{"compound": "Sr2AlTaO6", "space_group": "P4/mmm", "method": "r2SCAN0", "ε∞": 3.80, "lowest optical phonon frequency at Γ [cm^-1]": 101, "highest zone-centre phonon wavenumber with the longitudinal-optical (LO) correction [cm^-1]": 848}
{"compound": "monoclinic VMgBiO5", "space_group": "P2_1/c", "system": "Al substitutional on Mg (Al(Mg))", "method": "r2SCAN with HSE06 band edges", "remark": "further charges may be stable", "full width at half maximum of the emission band at room temperature for hole capture at charge 0 [eV]": 0.68}
{"compound": "trigonal Zn2CaBaSi2", "space_group": "P-3m1", "method": "DFT-r2SCAN", "free-carrier plasma frequency [eV]": 1.89, "RMS Fermi velocity [×10⁵ m/s]": 3.97, "ρ·λ [×10⁻¹⁶ Ω m²]": 62.6, "minimum plasma frequency [eV]": 1.00, "largest principal plasma frequency [eV]": 2.20, "ρ × λ (best axis) [×10⁻¹⁶ Ω m²]": 47.8}
{"compound": "hexagonal Rb2Si4O9", "space_group": "P6_3/m", "method": "DFT-r2SCAN", "vib. free energy (50 K) [meV atom⁻¹]": 90, "vib. free energy (100 K) [meV atom⁻¹]": 89, "vib. free energy (200 K) [meV atom⁻¹]": 81, "vib. free energy (298 K) [meV atom⁻¹]": 66, "vib. free energy (600 K) [meV atom⁻¹]": -8, "vib. free energy (1000 K) [meV atom⁻¹]": -158}
{"compound": "K2Cu3RuF12", "space_group": "R-3m", "method": "r2SCAN+U", "magnetic moment on the ruthenium atom [Bohr magnetons]": 1.19}
{"compound": "Mn2CoRu", "space_group": "Imm2", "method": "DFT-r2SCAN", "elastic tensor component C11 [GPa]": 199, "elastic tensor component C12 [GPa]": 133, "elastic tensor component C13 [GPa]": 136, "elastic tensor component C22 [GPa]": 294, "elastic tensor component C23 [GPa]": 50.3, "elastic tensor component C33 [GPa]": 274}
{"compound": "tetragonal ZnAgLi2Ba", "space_group": "I4mm", "method": "DFT-r2SCAN", "minimum optical phonon frequency ω_min at the Γ point (imaginary modes negative) [cm^-1]": 75.34}
{"compound": "monoclinic LaAs2", "space_group": "P2_1/c", "system": "(12-1)-oriented surface, top layer La, then LaAs3", "method": "r2SCAN+rVV10", "outward shift δz of outer La atoms with respect to mid-slab [Å]": -0.23}